First-principles data

Formula  Space group  Functional  Result
Rb2Ta3S6  Cmc21  r2SCAN  mean Rb Bader volume 26.9 Å3; mean Ta Bader volume 13.4 Å3; mean S Bader volume 24.9 Å3
C42H24N4  P-1  r²SCAN+rVV10  mean C Bader volume 10.2 Å3; mean H Bader volume 6.6 Å3; mean N Bader volume 22.8 Å3
Ce2ONSe  P3m1  r2SCAN  mean Ce Bader volume 18.2 Å3; mean O Bader volume 13.4 Å3; mean N Bader volume 15.8 Å3; mean Se Bader volume 30.3 Å3
SrAgCrTe3  P21/m  r²SCAN+rVV10  mean Ag Bader volume 20.0 Å3; mean Sr Bader volume 20.0 Å3; mean Cr Bader volume 12.9 Å3; mean Te Bader volume 36.8 Å3
C10H10Cl6N2O2U  P-1  r²SCAN+rVV10  mean N Bader volume 12.2 Å3; mean H Bader volume 5.2 Å3; mean U Bader volume 16.1 Å3; mean C Bader volume 10.2 Å3; mean O Bader volume 17.6 Å3; mean Cl Bader volume 31.7 Å3
BaSrInGa  Amm2  r2SCAN  mean Ba Bader volume 33.1 Å3; mean Sr Bader volume 24.7 Å3; mean Ga Bader volume 41.9 Å3
PdPt4InGe  P4/mmm  r2SCAN  mean Pd Bader volume 15.5 Å3; mean Pt Bader volume 18.6 Å3; mean In Bader volume 13.3 Å3; mean Ge Bader volume 10.8 Å3
Hf9W4As  P63/mmc  r2SCAN  mean Hf Bader volume 18.2 Å3; mean W Bader volume 23.5 Å3; mean As Bader volume 25.3 Å3
BaCaMgSbAs  Cmc21  r²SCAN+rVV10  mean Ba Bader volume 30.1 Å3; mean Ca Bader volume 14.9 Å3; mean Mg Bader volume 7.4 Å3; mean Sb Bader volume 56.2 Å3; mean As Bader volume 43.6 Å3
Ca5Zn4Ga  P4/mmm  r2SCAN  mean Ca Bader volume 15.3 Å3; mean Zn Bader volume 33.2 Å3; mean Ga Bader volume 34.5 Å3
TaNi8Rh6  P-1  r2SCAN  mean Ta Bader volume 11.9 Å3; mean Ni Bader volume 10.8 Å3; mean Rh Bader volume 14.7 Å3
Sn5Te7  P-3m1  r²SCAN+rVV10  mean Sn Bader volume 23.7 Å3; mean Te Bader volume 37.4 Å3